Calculated properties

Pd5CuIn2 (space group No. 55) was studied in r2SCAN+SOC, where its density of states within about 0.4 eV of the Fermi level equals 0.352 states/eV per atom.

Within DFT-PBEsol, neutral antisite Si on the C sublattice (site 4 of 6) in Ge5Si3C6 (space group No. 1) (28-atom host supercell) is found to have a density of states within about 0.4 eV of the Fermi level of 0.123 states/eV per atom.

Ag2CuNiIn4 (space group P-6m2) (1 + 1 superlattice) was studied in HSE12 (remark: doubtful: the k-mesh, or the interpolation on it, may be too coarse), where its density of states within about 0.4 eV of the Fermi level equals 0.287 states/eV per atom.

Ti2Mo8AlNi (space group P-1) (at 9 GPa) was studied in HISS, where its density of states within about 0.4 eV of the Fermi level equals 0.638 states/eV per atom.

Hf3TaAl2 (space group P-3m1) was studied in rev-vdW-DF2, where its density of states within about 0.4 eV of the Fermi level equals 0.790 states/eV per atom.

Within r2SCAN-L, Ga5Al3N5As3 (space group No. 6) is found to have a density of states within about 0.4 eV of the Fermi level of 0.199 states/eV per atom.

Ga5Te6 (space group No. 12) was studied in HSE12s, where its density of states within about 0.4 eV of the Fermi level equals 0.257 states/eV per atom.

Sr2IrInO6 (space group C2/m) was studied in DFT-PBEsol, where its density of states within about 0.4 eV of the Fermi level equals 0.445 states/eV per atom, its spin polarisation near the Fermi level equals -45.64 % and its largest spin moment on one atom equals 0.900 μB.

Within optPBE-vdW, a Nb atom occupying a Hf lattice site in HfZr3WC5 (space group No. 160) (site fraction 1/4) (remark: doubtful: the cells may differ in a second way, such as a distortion that only some of them made, so their differences needn't come from the stated change) is found to have a density of states within about 0.4 eV of the Fermi level of 0.222 states/eV per atom.

Within vdW-DF-C09, TiW2Mo4Al (space group No. 160) is found to have a density of states within about 0.4 eV of the Fermi level of 0.841 states/eV per atom.

TiAl2 (space group I41/amd) (-0.75% biaxial strain in the (001) plane) was studied in rMS-RPBEl, where its density of states within about 0.4 eV of the Fermi level equals 0.434 states/eV per atom.

Within PBEsol+SOC, Ru4Ir (space group No. 187) is found to have a density of states within about 0.4 eV of the Fermi level of 0.843 states/eV per atom.